{"compound": "KCu₆Se₅ (potassium copper selenide)", "space_group": "P4̄m2", "method": "r2SCAN", "unit-cell volume [Å³]": 236.3, "number of formula units Z": 1}
{"compound": "Cs2CaSnCl6", "space_group": "P4", "method": "r2SCAN+rVV10", "unit cell volume [Å³]": 323.0, "number of formula units Z": 1}